First-principles data

crystal & space group & case & functional & result \\
\hline
C1b MnAuSn & - & - & r²SCAN & permittivity at 633 nm (ε1) 4.4; permittivity at 633 nm (ε2) 9.3 \\
ZrTiV4Mo6 intermetallic & C2/m & - & HSE06 & lowest optical phonon at the zone centre (negative if imaginary) 116.9 cm⁻¹ \\
Cu2UO2(PO4)2 & C2/m & neutral O vacancy, Wyckoff position 4i (0.09, 0, 0.84), O-rich limit & r²SCAN & unrelaxed formation energy 3.61 eV \\
LaAlxSc1−xO3 (x = 0.5)/NaTaxNb1−xO3 (x = 0.5) heterojunction, pseudomorphic on NaTa0.5Nb0.5O3(001) & - & - & a dielectric-dependent hybrid+SOC & hole barrier from the first layer into the second 0.100 eV; computed first layer's gap 6.534 eV; computed second layer's gap 3.959 eV \\